We ran PBEsol on Zr5Ga4 in P63/mcm (wavelength: 1550, thickness: 10) and found that its b* color value (+ yellow, − blue) is 4, its CIELAB chroma is 5, its solar-weighted absorptance of a planar surface is 44 %, its visible light transmittance of a film 10 nm thick is 27 %, its energy width of the hyperbolic regime is 0.00 eV and its reflectivity difference ΔR between polarisations at λ = 1550 nm is 18 points. We ran r2SCAN on monoclinic U₂Re₂C₃ in C2/m (wavelength: 633, thickness: 10) and found that its b* color value (+ yellow, − blue) is 4, its CIELAB chroma is 4, its solar-weighted absorptance of a planar surface is 45 %, its visible light transmittance of a film 10 nm thick is 20 %, its energy width of the hyperbolic regime is 0.00 eV and its reflectivity difference ΔR between polarisations at λ = 633 nm is 12 points.